We ran PBEsol+DMFT on Nb2NiSi2 in C2/m and found that its electronic heat capacity coefficient γ is 3.025 mJ/(mol K²).
We ran PBEsol+DMFT on Co2Cu3Pt in Amm2 and found that its electronic heat capacity coefficient γ is 92.34 mJ/(mol K²).